formula  theory  remark  result
rhombohedral B$_{6}$P(10$\bar{1}$1) with a cubic K$_{2}$Pt(110) overlayer  r2SCAN+rVV10 with HSE06 band edges  -  valence offset (film less substrate) 0.18 eV; conduction offset (film less substrate) -1.20 eV
tetragonal BaTiO$_{3}$(210) with a cubic Mg$_{2}$Ge(111) overlayer  r2SCAN+rVV10 with HSE06 band edges  -  valence offset (film less substrate) 3.26 eV; conduction offset (film less substrate) 0.39 eV
anti-Ruddlesden–Popper Ca$_{4}$Bi$_{2}$O(001) with a cubic NaBr(100) overlayer  r2SCAN+rVV10 with HSE06 band edges  -  valence offset (film less substrate) -4.04 eV; conduction offset (film less substrate) 0.370 eV
tetragonal K$_{2}$HgO$_{2}$(101) with a hexagonal K$_{3}$Bi(10$\bar{1}$1) overlayer  r2SCAN+rVV10 with HSE06 band edges  -  valence offset (film less substrate) 3.12 eV
F-43m InP(110) on Pmc21 ScAlN2(010) [wurtzite (10-10)]  r2SCAN+rVV10 with HSE06 band edges  -  valence offset (film less substrate) 1.17 eV; conduction offset (film less substrate) -1.66 eV
tetragonal ZnSnP$_{2}$(110) with a zinc-blende BeTe(110) overlayer, fit 3  r2SCAN+rVV10 with dielectric-dependent hybrid r2SCAN band edges  this method missed its lab check  valence offset (film less substrate) -0.14 eV; conduction offset (film less substrate) 0.80 eV
orthorhombic Si$_{2}$CN$_{4}$(100) with a cubic CaO(100) overlayer  r2SCAN+rVV10 with HSE06 band edges  -  valence offset (film less substrate) -1.28 eV; conduction offset (film less substrate) -1.73 eV
F-43m GaAs(110) on F-43m SiGe(110)  r2SCAN+rVV10 with HSE06 band edges  not checked against measurements  valence offset (film less substrate) -0.27 eV; conduction offset (film less substrate) 0.02 eV